Simulation summary

r2SCAN predicts that Au5Sn with 4 of 20 Au atoms replaced by Pd and 2 of 4 Sn atoms by Ga (remark: it fails the test of stability) has a volumetric change from elements to compound of -2.93 %, a formation enthalpy of -0.145 eV/atom and an E(compound) − E(competing phases) of 0.061 eV/atom.
r2SCAN predicts that Ni3Sn (Ni → Au substitution at 7 of 18 Ni sites) (remark: it fails the test of stability) has a volumetric change from elements to compound of -10.6 %, a formation enthalpy of -0.0532 eV/atom and an E(compound) − E(competing phases) of 0.11 eV/atom.
r2SCAN predicts that Cu5Sn4 with 7 of 15 Cu atoms replaced by Ag and 6 of 12 Sn atoms by Zn (remark: it fails the test of stability) has a volumetric change from elements to compound of 1.03 %, a formation enthalpy of 0.0312 eV/atom and an E(compound) − E(competing phases) of 0.096 eV/atom.
r2SCAN gives Cu10Sn3 with 6 of 20 Cu atoms replaced by Fe and 1 of 6 Sn atoms by In (remark: it fails the test of stability) a volumetric change from elements to compound of -8.03 %, a formation enthalpy of 0.0656 eV/atom and an E(compound) − E(competing phases) of 0.0904 eV/atom.